Computed values

F on O's site in Ca3MgO4 (Cmmm) (site 4i at 0 0.26 0) was studied in HSE06 (remark: further charges may be stable), where its transition level above valence band (+1/0) equals 5.58 eV and its transition level below conduction band (+1/0) equals 0.03 eV.
Within HSE06, a N vacancy in orthorhombic Mg3MoN4 (Pmn21, #31) (Wyckoff site 4b, x = 0.23, y = 0.68, z = 0.6) (remark: further charges may be stable) is found to have a transition level above valence band (+2/+1) of 0.78 eV, a transition level below conduction band (+2/+1) of 3.47 eV, a transition level above valence band (+1/0) of 3.07 eV, a transition level below conduction band (+1/0) of 1.19 eV, a transition level above valence band (0/-1) of 3.63 eV and a transition level below conduction band (0/-1) of 0.62 eV.
A Cl atom occupying an O lattice site in orthorhombic Ti3Sn7O20 (Cmmm, #65) (Wyckoff position 8o (0.2, 0, 0.3)) was studied in r2SCAN with HSE06 band edges (remark: further charges may be stable), where its transition level above valence band (+1/0) equals 3.16 eV and its transition level below conduction band (+1/0) equals 0.55 eV.
Interstitial Hf in orthorhombic hafnium oxide (HfO2) (Pca21, #29) was studied in HSE06, where its transition level above valence band (+4/+3) equals 3.63 eV, its transition level below conduction band (+4/+3) equals 2.45 eV, its transition level above valence band (+1/0) equals 4.43 eV and its transition level below conduction band (+1/0) equals 1.66 eV.
Within r2SCAN with HSE06 band edges, a C atom occupying a Sn lattice site in tetragonal Ta2RuPtSn2 (I-42d, #122) (remark: further charges may be stable) is found to have a transition level above valence band (+4/+2) of 0.16 eV, a transition level below conduction band (+4/+2) of 1.28 eV, a transition level above valence band (+2/0) of 0.31 eV, a transition level below conduction band (+2/0) of 1.14 eV, a transition level above valence band (0/-1) of 1.12 eV and a transition level below conduction band (0/-1) of 0.32 eV.
Within r2SCAN+rVV10 with HSE06 band edges, an Al atom occupying a Zn lattice site in orthorhombic ordered Mg0.5Zn0.5Se (Pmn21, #31) is found to have a transition level above valence band (+1/0) of 2.94 eV and a transition level below conduction band (+1/0) of 0.04 eV.
A Li atom occupying a Cd lattice site in rhombohedral ordered Mg0.5Cd0.5Te (R3m, #160) was studied in r2SCAN+rVV10 with HSE06 band edges, where its transition level above valence band (0/-1) equals 0.11 eV and its transition level below conduction band (0/-1) equals 2.11 eV.
A F atom occupying an O lattice site in triclinic C28H20Br2HgN8O2 (P-1, #2) was studied in r2SCAN+rVV10 with HSE06 band edges (remark: further charges may be stable), where its transition level above valence band (+1/0) equals 0.85 eV and its transition level below conduction band (+1/0) equals 1.65 eV.
A Ga–F defect pair (Ga_Zr–F_O) in m-zirconia was studied in r2SCAN (remark: the host may rearrange around F_O–Ga_Zr(+2)), where its transition level above valence band (+2/+1) equals -0.28 eV.
Within HSE06, a S vacancy in orthorhombic Mg2GeS4 (Pnma, #62) (crystallographic site 8d, x/a = 0.17, y/b = 0.52, z/c = 0.25) (remark: further charges may be stable) is found to have a transition level above valence band (+2/+1) of 1.11 eV, a transition level below conduction band (+2/+1) of 2.38 eV, a transition level above valence band (+1/0) of 1.18 eV and a transition level below conduction band (+1/0) of 2.32 eV.
Within HSE06, Fe on Zn's site in wurtzite ZnS (P63mc) is found to have a transition level above valence band (+1/0) of 0.58 eV, a transition level below conduction band (+1/0) of 2.86 eV, a transition level above valence band (0/-1) of 3.26 eV and a transition level below conduction band (0/-1) of 0.18 eV. When ZnS (phase not stated) is measured, the defect level above the valence band is 2.01 eV (for Fe, donor (0/+), substitutional on cation site) and the defect level above the valence band is 1.75 eV (for Fe, single donor (0/+)).
A Li atom occupying a Cd lattice site in rhombohedral CdGaSbSe (R3m, #160) was studied in DD-RSH-CAM, where its transition level above valence band (0/-1) equals 0.03 eV and its transition level below conduction band (0/-1) equals 1.11 eV.
Within r2SCAN with HSE06 band edges, Sr vacancy in SrCaO2 (I41/amd) is found to have a transition level above valence band (-1/-2) of 1.48 eV and a transition level below conduction band (-1/-2) of 3.54 eV.
Within r2SCAN+rVV10 with HSE06 band edges, F on O's site in Hg(NO3)(OH) (P21/c) (site 4e at 0.11 0.63 0.9) is found to have a transition level above valence band (+1/-1) of 2.40 eV and a transition level below conduction band (+1/-1) of 1.39 eV.
Within HSE06, a C atom occupying an As lattice site in tetragonal ordered BeSn0.5Si0.5As2 (I-4, #82) is found to have a transition level above valence band (0/-1) of 0.03 eV and a transition level below conduction band (0/-1) of 1.28 eV.
An O atom occupying a P lattice site in monoclinic ordered ZnSnAs0.5P1.5 (C2, #5) (Wyckoff site 2b, x = 0, y = 0.78, z = 0.5) was studied in r2SCAN with HSE06 band edges (remark: further charges may be stable), where its transition level above valence band (+1/-1) equals 0.72 eV and its transition level below conduction band (+1/-1) equals 0.68 eV.
A Li–N defect pair (Li_i–N_O) in low quartz (silica) was studied in PBE0, where its transition level above valence band (+1/0) equals 2.72 eV.
Within DD-RSH-CAM, antisite Zn on the N sublattice in orthorhombic Zn2TaN3 (Cmc21, #36) (site 4a: 0 0.35 0.86) (remark: further charges may be stable) is found to have a transition level above valence band (0/-1) of 2.97 eV, a transition level below conduction band (0/-1) of 1.07 eV, a transition level above valence band (-1/-2) of 3.85 eV and a transition level below conduction band (-1/-2) of 0.20 eV.
Within r2SCAN with HSE06 band edges, Li on Ca's site in CaGe(BO3)2 (R-3) (remark: further charges may be stable) is found to have a transition level above valence band (0/-1) of 1.66 eV and a transition level below conduction band (0/-1) of 5.04 eV.
Within HSE06, an O atom occupying a F lattice site in cubic calcium fluoride is found to have a transition level above valence band (0/-1) of 4.19 eV and a transition level below conduction band (0/-1) of 5.26 eV.
Cl on O's site in CsCdP3O9 (Pnma) (site 4c at 0.36 0.25 0.57) was studied in HSE06, where its transition level above valence band (+1/-1) equals 3.70 eV and its transition level below conduction band (+1/-1) equals 2.72 eV.
Within r2SCAN+rVV10 with HSE06 band edges, interstitial Te in orthorhombic ordered ZnTe0.8S0.2 (Imm2, #44) is found to have a transition level above valence band (+1/0) of 0.06 eV and a transition level below conduction band (+1/0) of 1.90 eV.
Mg on In's site in hexagonal InGaO3 (P63/mmc) was studied in HSE06, where its transition level above valence band (0/-1) equals 0.77 eV and its transition level below conduction band (0/-1) equals 2.51 eV.
Li in an interstitial position in orthorhombic black phosphorus was studied in r2SCAN+rVV10 with HSE06 band edges, where its transition level above valence band (+1/0) equals 0.38 eV and its transition level below conduction band (+1/0) equals 0.02 eV.